DFT results

| compound | symmetry | functional | remark | BaZn₂O₃–BaCd₂O₃ mixing energy (Immm endmembers as reference) [meV per atom] |
|---|---|---|---|---|
| BaZnCdO₃ | Imm2 | HISS+SOC | doubtful: it includes the strain energy of another functional's geometry | 23.98 |